DFT results

crystal	symmetry	system	observed	theory	result
V₂Mo₂O₁₁	R-3m, no. 166	-	-	r²SCAN, of the electrons alone, at long wavelengths	optical anisotropy Δn 0.382; real part of the refractive index 2.718
BeVF5	C2/c	-	-	r²SCAN+U	distance to the convex hull 10 meV/atom; density 3.06 g cm⁻³
Mg2CdZnS4	P-42m	-	-	SevenNet-0 (machine-learned potential)	heat of formation -1.06 eV/atom
FeCoGaSi	F-43m, no. 216	-	-	r2SCAN meta-GGA	mean atomic volume 11.0 Å³/atom
NbAs	I4₁md, no. 109	+2.4% (100) biaxial strain	-	HISS+SOC	strain energy 17.69 meV/atom; mean in-plane normal stress in the tension-positive convention 6.433 GPa
ScRh₂Al	Fm-3m, no. 225	-	-	r2SCAN meta-GGA	real part of the dielectric function at 633 nm -6.4; Im(ε) at 633 nm 17
monoclinic HfZrO₄(001) [ferroelectric hafnia (100)]/cubic BaTe(100)	-	-	-	r²SCAN+rVV10	work of separation W_sep 0.861 J/m²; smallest cross-interface atomic separation 2.81 angstrom; interface dipole Δ 1.07 eV
Heusler Ru₂TaGa (331)	Fm-3m, no. 225	-	-	r²SCAN+rVV10	surface energy per unit area 3.33 J/m²
Cs₂ReBr₅F	I4mm, no. 107	-	-	r²SCAN+rVV10	Cs-site Vzz 3.25 ×10²¹ V/m²; EFG asymmetry parameter η at the Cs site 0.00; magnitude of CQ(Cs) 0.269 MHz; highest nuclear quadrupole resonance frequency of cesium 0.058 MHz; Re-site Vzz -13.7 ×10²¹ V/m²; EFG asymmetry parameter η at the Re site 0.00
GaS	R3m, no. 160	-	GaS (P63/mmc): refractive index 2.715 (at 633 nm); GaS (hexagonal, P63/mmc): electronic permittivity 5.3 (along c)	r²SCAN+rVV10 shifted to the HSE06 gap	long-wavelength limit of the optical refractive index n∞ 2.49; ε_inf 6.20; refractive index n (λ = 589 nm) 2.63; zero-frequency electronic birefringence Δn(0) 0.047; birefringence at a wavelength of 589 nm 0.020; E_onset (direct absorption, α = 1/μm) 2.92 eV
LaCN₂I	P2₁/m, no. 11	-	-	r2SCAN meta-GGA	computed energy gap 2.44 eV
CoSO₄·H₂O	C2/c, no. 15	at a temperature of 300 K	-	r²SCAN+U	median group velocity of heat-carrying phonons 2.8 km s⁻¹